r2SCAN+rVV10 with HSE06 band edges predicts that a WTeS/WSSe van der Waals heterostructure (remark: this method failed a lab check: barrier for holes) has a barrier height for holes going from the bottom layer to the top layer of 0.771 eV.
CCSD(T) embedded in RPA+ gives diffusion of interstitial Fe in α-quartz SiO$_{2}$ (q = +1, unpaired electrons: 3) (remark: The program warned of embedding_open_shell_cut; this method missed its lab check) a barrier height for migration in the [0 0 1] direction of 0.20 eV.
r2SCAN+D3(BJ) predicts that Zr2S3Se (Pmn21) has a hole effective mass m$_{h}$* harmonically averaged over directions of 0.391 m₀.
DD-RSH-CAM predicts that a Ge atom occupying a B lattice site in high-temperature Y(BH$_{4}$)$_{3}$ (remark: further charges may be stable) has a (+/−) CTL above the VBM of 6.30 eV and a (+/−) CTL below the CBM of 1.87 eV.
HSE06 predicts that a Ba vacancy in Ba$_{2}$BiInSe$_{5}$ (Cmc2$_{1}$) (site 4a at 0 0.13 0.37) (remark: further charges may be stable) has a (2+/0) CTL above the VBM of 0.60 eV, a (2+/0) CTL below the CBM of 1.18 eV, a (0/2−) CTL above the VBM of 0.60 eV and a (0/2−) CTL below the CBM of 1.18 eV.
r2SCAN gives YAgGa3 (I-4m2) a mean atoms-in-molecules (AIM) charge on Y of 1.67 e, a mean atoms-in-molecules (AIM) charge on Ag of -0.58 e and a mean atoms-in-molecules (AIM) charge on Ga of -0.36 e.
r2SCAN gives Cu$_{2}$MnGaS$_{4}$ (I$\bar{4}$2m) a maximum phonon wavenumber of 351 1/cm, a DOS-weighted average phonon frequency ω$_{av}$ of 209 1/cm, a θ$_{D}$ (from mean phonon frequency) of 402 K, a widest gap in the phonon density of states of 63 1/cm, a ZPE of 38.9 meV/atom and an isochoric specific heat capacity (298 K) of 0.475 J/(g K).
r2SCAN gives NiRhGa$_{2}$ (P4/mmm) an occupation n_3d per Ni atom of 8.9, a centroid of the occupied Ni 3d PDOS (E$_{F}$ = 0) of -2.22 eV, an occupation n_4d per Rh atom of 8.4, a centroid of the occupied Rh 4d PDOS (E$_{F}$ = 0) of -3.26 eV, an occupation n_4s per Ga atom of 1.0 and a centroid of the occupied Ga 4s PDOS (E$_{F}$ = 0) of -8.16 eV.
r2SCAN gives La$_{2}$MgO$_{4}$ (201) (Pbam) a surface formation energy of 0.64 J m⁻².
HISS gives YScInN$_{3}$ (010) (Pmmn) (7.1 Å film) a surface EA of 1.74 eV.
HSE06 predicts that Ag$_{2}$CdGeS$_{2}$Se$_{2}$ (Fmm2) has an average volume per atom of 24.9 Å3/atom.
HSE06 gives CrSb$_{2}$F$_{12}$ (P$\bar{1}$) a max abs(m) in Cr atomic spheres of 3.18 μB.
r2SCAN+SOC gives SrFeNiAs$_{2}$ (I$\bar{4}$m2) a magnetic anisotropy constant K of -0.38 MJ/m³ and an E$_{MAE}$ of -0.22 meV per magnetic atom.
r2SCAN+rVV10 gives In$_{3}$Te$_{2}$Se$_{2}$ (001) (C2/m) a surface formation energy of 0.31 J m⁻².
r2SCAN+rVV10 gives the cubic ZrRh$_{3}$(100)/trigonal SrZn$_{2}$P$_{2}$(10$\bar{1}$1) interface (remark: this method failed a lab check: work of separation) a work of separation per unit area of 3.23 J m⁻².
r2SCAN+rVV10 predicts that the tetragonal AlInAs$_{2}$(001) [zincblende (100)]/cubic GaAs(100) interface, fit 2 has a minimum film–substrate interatomic distance of 2.45 angstrom and a dipole at the interface of 0.07 eV.